HAlSO5 in C2/c | r2SCAN | volume of the conventional unit cell (32 atoms): 304.9 Å³ | volume per atom: 9.529 Å³
Lu2ZnSb in Amm2 | r²SCAN-L | volume of the conventional unit cell: 188.7 Å³ | number of atoms in the cell: 8